First-principles data

Pm-3m YPd3(110) on Pnma IrSi(010) by r2SCAN+rVV10 -> ideal work of separation (W_sep) 3.62 J/m2, shortest interatomic distance across the interface 2.33 Å, work function difference (film minus the substrate) -0.499 eV
Cs2Li2HfS4 [C2/m] by r²SCAN -> electron effective mass mn* (density of states) 1.8 mₑ, 300 K effective density of conduction-band states NC 6.2e+19 cm⁻³, E_CB2 − E_CB1 1.45 eV, hole eff. mass 1.1 mₑ, valence band DOS mass 2.5 mₑ, effective DOS Nv (T = 300 K) 9.8e+19 cm⁻³
cubic TiPbO₃ [Pm3̄m], n-type conduction by r2SCAN + SOC -> Seebeck coefficient S at T = 900 K and doping concentration 1e+18 cm⁻³ -783 uV/K, Seebeck coefficient S at T = 900 K and doping concentration 1e+19 cm⁻³ -585 uV/K, Seebeck coefficient S at T = 900 K and doping concentration 1e+20 cm⁻³ -386 uV/K, Seebeck coefficient S at T = 900 K and doping concentration 1e+21 cm⁻³ -190 uV/K
BaPdZnIn2 [P4/nmm] by r²SCAN -> CIELAB lightness L* 86, CIELAB a* -3, CIELAB yellow-blue coordinate b* 18, CIELAB chroma 19
F-43m GaAs(110) on Imma NiFe2O4(100) [spinel (110)] by r2SCAN+rVV10 -> ideal work of separation (W_sep) 1.36 J/m2, shortest interatomic distance across the interface 1.92 Å, interface dipole potential step ΔV -0.207 eV
CrB-type RhTh by PBEsol + SOC -> Drude plasma frequency in the a direction 5.2 eV, plasma energy ħω_p in the b direction 4.1 eV, ħω_p,c 5.6 eV
Sn₂Nb₃TiB₂ [P3m1] by r²SCAN -> ε2 at 0.5 eV excluding the intraband (Drude) term 33, ε2 at 0.75 eV excluding the intraband (Drude) term 33, ε2 at 1 eV excluding the intraband (Drude) term 29, ε2 at 1.25 eV excluding the intraband (Drude) term 23, ε2 at 1.5 eV excluding the intraband (Drude) term 18, ε2 at 2 eV excluding the intraband (Drude) term 16
CaZrB₂O₆ [R3̄] by G0W0 from r2SCAN (with r2SCAN's spin-orbit coupling added) -> theoretical G0W0+SOC direct band gap 7.49 eV, theoretical Eg,dir − Eg (G0W0+SOC) 0.00 eV
MnSi₂ [P4/mmm] by r²SCAN -> Vzz at the Mn nucleus -0.44 ×10²¹ V/m², EFG asymmetry parameter η at the Mn site 0.00, Mn quadrupolar coupling constant CQ (absolute value) 3.49 MHz, highest Mn NQR frequency 1.05 MHz, Vzz at the Si nucleus -2.90 ×10²¹ V/m², EFG asymmetry parameter η at the Si site 0.00
MnYCaC₂(011) [Pnma] by r²SCAN -> γ_surf 1.16 J/m2
TbCrO4 [I41/a] by r2SCAN+U -> electron effective mass mn* (density of states) 2.2 mₑ, 300 K effective density of conduction-band states NC 8.1e+19 cm⁻³, energy separation to the next conduction band of the same spin 0.97 eV, hole eff. mass 5.0 mₑ, valence band DOS mass 12 mₑ, effective DOS Nv (T = 300 K) 1.1e+21 cm⁻³
La6Sb3As2Se [C2/m] by r2SCAN+rVV10 -> Vzz at the As nucleus -0.79 ×10²¹ V/m², EFG asymmetry parameter η at the As site 0.53, As quadrupolar coupling constant CQ (absolute value) 5.94 MHz, highest As NQR frequency 3.11 MHz, Vzz at the Se nucleus -1.59 ×10²¹ V/m², EFG asymmetry parameter η at the Se site 0.67
chalcopyrite SnZnP₂, uniaxial strain ∥ [001]: +1.6%, transverse dimensions constant by DFT-LDA -> theoretical minimum direct energy gap 0.539 eV [lab value: unstrained SnZnP2 (I-42d): band gap = 1.66 eV (298 K, direct)]
Hf(AsO4)F [C2/m], holes by r2SCAN + SOC (remark: The holes are so heavy that they may hop rather than move in bands, which the calculation assumes) -> Seebeck coefficient S at room temperature and doping concentration 1e+18 cm⁻³ 794 uV/K, Seebeck coefficient S at room temperature and doping concentration 1e+19 cm⁻³ 595 uV/K, Seebeck coefficient S at room temperature and doping concentration 1e+20 cm⁻³ 397 uV/K, Seebeck coefficient S at room temperature and doping concentration 1e+21 cm⁻³ 197 uV/K
C₇H₈Br₂ [P1̄] by r2SCAN+rVV10 shifted to the HSE06 gap -> theoretical absorption edge offset above Eg 0.12 eV, threshold energy for direct absorption of 10 per micrometer 2.91 eV, α_direct at λ = 589 nm 0.00 per μm, theoretical maximum power conversion efficiency of a 0.5 μm thick solar cell from direct absorption 6.5 %
F-43m SiGe(110) on P-4m2 Si3Ge(112) [diamond structure (110)] by r2SCAN+rVV10 with dielectric-dependent hybrid r2SCAN band edges (remark: not checked against measurements) -> valence band offset (film relative to the substrate) 0.19 eV, conduction band offset (film relative to the substrate) 0.40 eV
Na₂GeN₂ [I4/mmm] by DFT-LDA -> CBM effective mass 0.28 mₑ
Te₂Se [P6₃/mmc] by r2SCAN+rVV10 -> LSPR quality factor −ε′/ε″ (λ = 633 nm) 1.5, opaque-surface solar absorptance α_sol 19 %, daylight transmission at 10 nm thickness 17 %, width of the hyperbolic region 0.00 eV, average imaginary part of the interband relative permittivity (800–2500 nm) 145
Ta₅Ti₅Ge₆ [Amm2] by r²SCAN -> mean atomic volume 16.1 Å3/atom
AuMnSe₂ [P6₃/mmc] by r²SCAN -> compression modulus 58 GPa
PtZr₃S₄Te₄ [P2/m] by r2SCAN+rVV10 (remark: doubtful: the result may have an error that comes from the set-up or the analysis) -> average first-shell bond length around the Zr site 2.707 Å
TaCuRb₂S₄ [Fddd], n-type conduction by HSE06 + SOC -> maximum PF/τ at room temperature 11 ×10¹⁰ W/(m K² s), maximum PF/τ at 600 K 16 ×10¹⁰ W/(m K² s), maximum PF/τ at 900 K 17 ×10¹⁰ W/(m K² s)
Zr3PN [Cmcm] by r²SCAN -> elastic shear modulus 106 GPa, Young's modulus (Y) 266 GPa, lateral contraction ratio ν 0.25, ρ 6.59 g/cm³, inverse volume compressibility 178 GPa, universal anisotropy index A^U 0.30
Cu2SnS3 [Cmc21] by r2SCAN + SOC (remark: The undoped crystal's own electrons and holes change the coefficient by 10 μV/K or more up to 10¹⁹ per cm³ at 300 K, up to 10²⁰ at 600 K and up to 10²⁰ at 900 K, and the second set's often at heavier doping and lower temperature too. Those values, of which some even have their sign reversed, hang on the gap, and on giving electrons and holes the same relaxation time. r2SCAN usually makes a gap too narrow. HSE06 gives these bands a gap of 0.70 eV) -> intrinsic thermopower at room temperature with a scattering rate proportional to the density of states -63 uV/K, intrinsic thermopower at 600 K with a scattering rate proportional to the density of states -38 uV/K, intrinsic thermopower at 900 K with a scattering rate proportional to the density of states -28 uV/K
InAuPd₄ [C2/m] by r²SCAN -> formation energy -0.35 eV atom⁻¹
AgLaSrSe₂S [Cmcm], F replacing S (FS), under the most favorable growth conditions for the defect by r2SCAN+rVV10 with HSE06 band edges (remark: further charges may be stable) -> formation energy (charge +1, Fermi level at VBM) 1.10 eV, formation energy (charge -1, Fermi level at VBM) 4.57 eV
Ti₃O₄ [I4₁md] by r2SCAN+U -> formation energy -2.94 eV atom⁻¹
NaCl-type GdN by r²SCAN -> compression modulus 159 GPa
VMgO₃ [Cmcm], Co replacing Mg (Co_Mg), 1/6 substitution by r²SCAN -> net spin magnetic moment per cell 9 μ_B, largest single-site spin moment (m_max) 2.541 μ_B
Sb₂Te₂Se₃ [C2/m] by HSE06+D3(BJ) -> theoretical VBM–CBM gap 0.51 eV
Ca2MgO3 [Immm] by r²SCAN -> electron effective mass along [100] 0.44 mₑ, me* along c 0.60 mₑ, electron effective mass me* along the b direction 1.5 mₑ
K2Mg2O3 [P21/c] by r²SCAN -> ρ 2.77 g/cm³, energy relative to competing phases 23 meV/atom, cohesion energy 4.13 eV atom⁻¹